Compound, Symmetry, Theory, Reflectance (450 nm) [%], Reflectance (550 nm) [%], Reflectance (633 nm) [%], Reflectance (650 nm) [%]
Sc3Ir4Ga, Pmmm, DFT (r2SCAN), 42, 46, 52, 54
SrMgAgZn, "R3m, rhombohedral", DFT (r2SCAN), 46, 67, 68, 68
Mg₄ZnIn₄, "I4/mmm, tetragonal", DFT (r2SCAN), 88, 88, 86, 86
Ca2Pt3AlSi4, P-4m2, DFT (r2SCAN), 34, 48, 59, 60
La8NiSn2, C2/m, DFT (r2SCAN), 54, 56, 57, 57
La2ScTe2S2, I4/mmm, r2SCAN+rVV10, 35, 30, 25, 24
Pt3Ge, I4/mcm, DFT (r2SCAN), 57, 56, 58, 58
Rh₄SiB, "C2/c, monoclinic", DFT (r2SCAN), 49, 59, 63, 63
Y₅MgCu₄, "P4/mmm, tetragonal", DFT (r2SCAN), 41, 48, 52, 54
CaAu₂Al, "Pnma, orthorhombic", DFT (r2SCAN), 59, 58, 60, 61
ScNi₂RuB, "P4/mmm, tetragonal", DFT (r2SCAN), 50, 57, 59, 58
LaPdPtZn, R3m, DFT (r2SCAN), 49, 40, 58, 59
HfZr₂Ir₂In₃, "Amm2, orthorhombic", DFT (r2SCAN), 53, 59, 57, 57
Rh₄IrAl₅, "P4/mmm, tetragonal", DFT (r2SCAN), 41, 44, 47, 48
Sr₃TlBi₂, "Immm, orthorhombic", r2SCAN+rVV10, 49, 47, 51, 51
YBiTe, I4/mmm, r2SCAN+rVV10, 39, 40, 31, 31
Hf₂Pd₃, "C2/m, monoclinic", DFT (r2SCAN), 39, 37, 41, 41
Rh4AuZn5, P4/mmm, DFT (r2SCAN), 57, 56, 57, 57
ScTe (scandium monotelluride), "Fm-3m, cubic", r2SCAN+rVV10, 23, 10, 28, 33
CaPdBN, P4/nmm, DFT (r2SCAN), 33, 32, 34, 34
LaMnCo₂, "R-3m, rhombohedral", DFT (r2SCAN), 49, 56, 58, 59
La₂Ag₅Zn₅, "Pmmm, orthorhombic", DFT (r2SCAN), 53, 66, 67, 67
Sc₄RhPt₂Ag, "R-3m, rhombohedral", DFT (r2SCAN), 22, 49, 54, 56
Y2ZrGaN, P4/mmm, DFT (r2SCAN), 54, 54, 54, 54